{"compound": "WMoPt3", "space_group": "#12", "method": "DFT-r2SCAN", "C_abs/V of a small sphere in water (400–700 nm) [μm²/μm³]": 9.1, "C_abs/V of a small sphere in water (700–1350 nm) [μm²/μm³]": 3.0}
{"compound": "AgCu2TeO6", "space_group": "#15", "method": "DFT-r2SCAN", "distance to the convex hull [meV/atom]": 94, "cohesive energy per atom [eV atom⁻¹]": 3.66, "crystal density [g cm⁻³]": 5.60, "spin-orbit-corrected formation energy per atom [eV atom⁻¹]": -0.658}
{"compound": "La3GeS2", "space_group": "#164", "method": "DFT-r2SCAN", "crystal density [g cm⁻³]": 5.546, "⟨dNN⟩ [angstrom]": 2.993, "lattice constant a [angstrom]": 4.304, "cell parameter along the c axis [angstrom]": 10.33, "avg. NN distance at the La site (6 neighbors) [angstrom]": 3.024}
{"compound": "Sr4As2O (110)/LaNbO4 (22-1)", "method": "r2SCAN+rVV10", "W_sep [J/m^2]": 0.70, "shortest distance across the interface [angstrom]": 2.34, "interfacial dipole [eV]": -1.11}
{"compound": "Pb3CdS2Se2", "space_group": "#160", "method": "DFT (LDA)", "calculated E_gap [eV]": 0.3}
{"compound": "Sr2Cu2NpS5", "space_group": "#12", "method": "DFT-r2SCAN", "CBM effective mass [m0]": 8.00}
{"compound": "ordered In0.625Ga0.375", "space_group": "#65", "method": "DFT-r2SCAN", "formation energy per atom [eV atom⁻¹]": 0.1}
{"compound": "Pd4PtCu3", "space_group": "#71", "method": "DFT-r2SCAN", "N(EF) with SOC [per eV per atom]": 0.78}
{"compound": "K2Na2P4O12·2H2O", "space_group": "#2", "method": "DFT-r2SCAN", "C44 [GPa]": 16.4, "C55 [GPa]": 16.8, "C66 [GPa]": 13.9, "C14 [GPa]": 0.1, "C15 [GPa]": 1.0, "C16 [GPa]": 1.7}
{"compound": "K2GeAs2", "space_group": "Ibam", "system": "As vacancy", "method": "r2SCAN+rVV10 with HSE06 band edges", "(+1/0) donor level above the valence band [eV]": 0.50, "(+1/0) donor level below the conduction band [eV]": 1.07, "(0/-1) acceptor level above the valence band [eV]": 0.86, "(0/-1) acceptor level below the conduction band [eV]": 0.72}
{"compound": "ZnIn2SnN4", "space_group": "#82", "method": "PET-OMat-S+D3(BJ) (machine-learned potential)", "remark": "without LO-TO splitting", "top zone-centre optical mode [cm-1]": 602}
{"compound": "Ni3Sn-type La3Al", "space_group": "P63/mmc", "system": "(0001) surface, 5.4 Å film", "method": "DFT (LDA)", "mean density of states in a window of roughly ±0.2 eV centred on EF [states/eV per atom]": 1.359}
{"compound": "WMoTe2Se2", "space_group": "P-6m2", "system": "V on W's site, in the growth that favours it most", "method": "r2SCAN+rVV10 with HSE06 band edges", "defect formation enthalpy with the Fermi energy at midgap [eV]": 0.26}
{"compound": "Zn2Ga2Sn", "space_group": "#139", "method": "DFT-r2SCAN", "Drude plasma frequency [eV]": 8.81, "rms electron group velocity at EF [×10⁵ m/s]": 12.6, "interconnect figure of merit ρλ [×10⁻¹⁶ Ω m²]": 8.51, "minimum unscreened plasma frequency [eV]": 6.87, "ωp,max [eV]": 9.63, "product of resistivity and electron mean free path along the most favourable axis [×10⁻¹⁶ Ω m²]": 7.32}
{"compound": "Cs3VOF5", "space_group": "#107", "method": "r2SCAN+U", "F 2p PDOS per atom integrated over occupied states": 5.7, "DOS-weighted average of E − E_VBM over occupied F 2p states [eV]": -4.02}
{"compound": "LiPbSmCl6", "space_group": "P-31c", "method": "r2SCAN+rVV10", "remark": "4f levels left out", "distance to the convex hull [meV/atom]": 59, "crystal density [g cm⁻³]": 3.94, "spin-orbit-corrected formation energy per atom [eV atom⁻¹]": -2.091}